When the (B_Si + B_Si) complex in 4H-silicon carbide is calculated with hybrid DFT (HSE06), the E_b for E_F at the VBM (positive means attraction) is 0.91 eV, the E_b for E_F at midgap (positive means attraction) is -0.57 eV, the E_b for E_F at the CBM (positive means attraction) is -0.57 eV and the E_b for neutral defects (positive means attraction) is 0.91 eV.
We ran DFT (r2SCAN) on Sn2Na2KCl7 in No. 44 and found that its E_g (r2SCAN, no SOC) is 2.14 eV.
We ran r2SCAN+D3(BJ) on Ga2In3P2Sb3 in No. 5 (+1.6% (010) biaxial strain) and found that its volume per atom is 28.6 Å³/atom.
When a random mixed crystal of La1.5Gd0.5CuO4 in No. 139 is calculated with DFT (r2SCAN), the mean first-shell distance R for Gd–O pairs is 2.28 Å and the mean first-shell distance R for La–O pairs is 2.37 Å.
We ran SOGGA11 on the Zn_Cr defect (site 2 of 3) in chromium(III) selenide in No. 163 (1 of 16 replaced) (remark: doubtful: the average over energy may be far from the value at the Fermi level itself, and can even change the other way) and found that its spin polarisation in the vicinity of the Fermi level is 79.79 %.
When the Si_As defect in holmium arsenate in No. 141 is calculated with r2SCAN with HSE06 band edges (remark: further charges may be stable), the unpaired-spin count for q = 0 is 1 and the unpaired-spin count for q = -1 is 0.00.
We ran r2SCAN + spin-orbit coupling on SnCo2Sc2 in No. 65 and found that its total spin magnetisation (μ₀M_spin) is 0.25 T.
We ran hybrid DFT (HSE06) on C13H9CoNO5 in No. 15 and found that its computed band gap is 3.05 eV.
We ran HSE06 + spin-orbit coupling on electrons in MgZnSi2P4 in I-4 and found that its max. power factor/τ (T = 300 K) is 7.4 ×10¹⁰ W/(m K² s), its max. power factor/τ (T = 600 K) is 24 ×10¹⁰ W/(m K² s) and its max. power factor/τ (T = 900 K) is 48 ×10¹⁰ W/(m K² s).
We ran DFT (r2SCAN) on anatase TiO2 in I41/amd (at 300 K) and found that its cutoff frequency for 50% of the phonon heat transport is 100 cm-1 and its cutoff frequency for 90% of the phonon heat transport is 304 cm-1.
We ran r2SCAN-L on NiCr2TiO6 in R3 and found that its computed band gap is 1.39 eV.
When Sn2HgMgP4 in No. 82 is calculated with r2SCAN+rVV10, the one-dimensional r.m.s. amplitude of vibration of magnesium atoms at 0 K is 0.060 Å, the one-dimensional r.m.s. amplitude of vibration of mercury atoms at 0 K is 0.043 Å, the one-dimensional r.m.s. amplitude of vibration of tin atoms at 0 K is 0.039 Å and the one-dimensional r.m.s. amplitude of vibration of phosphorus atoms at 0 K is 0.051 Å.